Calculated properties

We ran r²SCAN on GaLa2Mg in No. 123 and found that its hyperbolic bandwidth is 0.00 eV and its mean interband ε″ (800–2500 nm) is 32.